Computed values

At the r2SCAN+rVV10 level, C30H22N8O2 in P-1 shows an energy above hull (E_hull) of 228 meV/atom, an E_coh of 5.30 eV atom⁻¹ and a D_calc of 1.49 g cm⁻³. According to DFT-r2SCAN, the Ti-Mn-Ir compound TiMnIr2 in Fm-3m has a theoretical electronic band gap of 0.00 eV. At the r2SCAN+rVV10 level, cubic Ca3BiN (110) covered by orthorhombic YGe (010) (remark: this method failed a lab check: work of separation) shows a work of separation (WoS) of 1.01 J/m2. According to r2SCAN+rVV10, the sodium aluminum antimonide NaAlSb4 in Pnma (temperature: 300) has a LTC in the direction of easiest heat flow at room temperature from the phonon Boltzmann equation at the r2SCAN level of 1.62 W/m-K, an average lattice thermal conductivity κ_L at room temperature without isotope scattering (Boltzmann transport equation, r2SCAN) of 0.87 W/m-K, a four-phonon scattering fraction for heat-carrying modes at room temperature from the Boltzmann transport equation with r2SCAN of 19.2 %, a phonon mean free path at 50% cumulative lattice thermal conductivity at room temperature (BTE, r2SCAN) of 9.0 nm, a lattice thermal conductivity along the a axis at room temperature from the Boltzmann transport equation with r2SCAN of 0.49 W/m-K and a component of the lattice thermal conductivity tensor along b at room temperature (DFT-r2SCAN, BTE) of 1.62 W/m-K. According to HSE06+D3, C2H4N2Se2 in P2_1/c (at 1 GPa) has a volume per atom of 12.7 Å3/atom. At the r2SCAN+rVV10 level, Ba3AlAs3 in Cmce (at 600 K) shows a median phonon MFP for thermal transport of 15 nm, a median group velocity of heat-carrying phonons of 1.8 km s⁻¹ and a median lifetime of heat-carrying phonons of 7.0 ps. At the DFT-r2SCAN level, Ta2Cr3Al in R-3m shows a worst-axis resistivity scaling figure of merit ρ_0 × λ of 15.1 ×10⁻¹⁶ Ω m². According to r2SCAN+U, NaVF4 in P21/c has an electron DOS effective mass of 16 m0, an effective density of states in the conduction band at room temperature of 1.6e+21 cm^-3, a gap to the next-higher conduction band in the same spin channel of 0.18 eV, a m_dh* of 31 m0, a hole effective density of states (Nv) at room temperature of 4.4e+21 cm^-3 and a VB1–VB2 splitting in the spin channel of the VBM of 0.00 eV. At the DFT-r2SCAN level, the magnesium iron ruthenium arsenide Mg2FeRuAs2 in C2/m shows an elastic stiffness constant C44 of 36.2 GPa, an elastic stiffness constant C55 of 40.7 GPa, an elastic stiffness constant C66 of 46.7 GPa, an elastic stiffness constant C15 of 0.5 GPa, an elastic stiffness constant C25 of -4.7 GPa and an elastic stiffness constant C35 of -0.1 GPa. At the DFT-PBEsol level, Co2PtNi3 in P3m1 (-1.2% biaxial strain in the (0001) plane) shows a total magnetic moment per atom of 0.93 μB per atom. According to DFT-r2SCAN, the (101) surface plane of osmium telluride OsTe2 in Pnnm has a specific surface energy of 0.91 J/m2. At the DFT-r2SCAN level, LaYAuSi3 in Fmmm shows a bare plasma frequency ω_pl of 2.51 eV, a Fermi velocity v_F (rms) of 4.04 ×10⁵ m/s, a ρ_0 × λ of 34.4 ×10⁻¹⁶ Ω m², a minimum plasma energy ħω_p of 2.26 eV, a maximum plasma frequency of 2.76 eV and a resistivity scaling figure of merit ρλ for the best axis of 28.9 ×10⁻¹⁶ Ω m². According to the study of adsorption in HSE06 (starting from r2SCAN+rVV10's structures), the (01-2) surface plane of nickel vanadium oxide NiV9O15 in P-1 has an adsorption energy E_ads of CO calculated with the HSE06 hybrid functional of -0.75 eV. At the r2SCAN+rVV10 level, the Ba-Rh-Cu-Zn compound Ba4Rh2CuZn in P-6m2 shows a B/G of 4.04, a P-wave velocity V_P of 2.37 km s⁻¹, a speed of sound (transverse waves) of 1.02 km s⁻¹, a mean sound velocity v_m of 1.15 km s⁻¹, a Debye characteristic temperature of 105 K and a minimum lattice thermal conductivity κ_min of 0.23 W/m-K. At the r2SCAN+U level, Ca4FeMg3O24Si8 in P1 (remark: the magnetic order is undecided) shows a total magnetic moment per atom of 0.10 μB per atom. At the r2SCAN+rVV10 with HSE06 band edges level, Fm-3m Be2C(111) on R-3m RbTbSe2(0001) (remark: 4f levels left out) shows a valence-band offset (Be2C minus RbTbSe2) of -1.95 eV and a conduction-band offset (Be2C minus RbTbSe2) of -2.58 eV.